[HSE06] Nb5Fe (space group P4/mmm), +1.6% biaxial strain in the (001) plane, other dimensions held: magnetic moment = 0.1 μB per atom